[r2SCAN with HSE06 band edges] Ir3Zr on a-Al2O3 (remark: a learned potential made the glass; doubtful): EF − Ev at the interface = 4.024 eV
[r2SCAN+rVV10] cubic La2SrSe4 in Fd-3m: shortest Sr–Se bond length = 2.98 Å, shortest La–Se bond length = 3.01 Å
[r2SCAN+rVV10] Cs2NpSnTe4 in P2/m: electron effective mass m* = 4.10 m_0
[r2SCAN] orthorhombic Gd2CN3I in Cmmm: hole effective mass along the c axis = 0.69 m_0, mh* along b = 3.6 m_0, m*h,a = 4.0 m_0
[r2SCAN] monoclinic WGd2O6 in P2/c: electric field gradient Vzz at W = -27.3 ×10²¹ V/m², ηQ(W) = 0.37
[TASK] cubic Ta4Ba3O12 in Im-3m: calculated Eg = 0.0 eV
[PBEsol] Zr2FePtSb2 in I-42d, Mn substituting for Fe, 1 in 4: substitution energy E_sub = 0.9 eV
[r2SCAN+rVV10] Sr2MgIr in R3m: layer strain upon isolation from the bulk = 0.3 %, interlayer spacing in the crystal = 7.85 Å, minimum interlayer atom–atom distance = 4.65 Å
[r2SCAN+rVV10] graphite contact to Sb2Te3 monolayer: unrelaxed interfacial cleavage energy = 0.281 J/m2, interlayer distance = 3.589 Å, contact work function = 4.336 eV, vacuum level change (sheet-covered minus bare surface) = 0.290 eV
[r2SCAN] orthorhombic ordered RbKSe0.5S0.5 in Pmn2_1, ε_biax = +1% in the (010) plane: average volume per atom = 35 Å^3/atom
[r2SCAN] tetragonal BiAu5Mg4 in P4/mmm: shortest Mg–Au bond length = 2.78 Å, shortest Au–Bi bond length = 3.26 Å
[r2SCAN] ScNi2Ga in P63/mmc: average Bader volume of Sc = 10.6 Å^3, average Bader volume of Ni = 15.5 Å^3, average Bader volume of Ga = 15.5 Å^3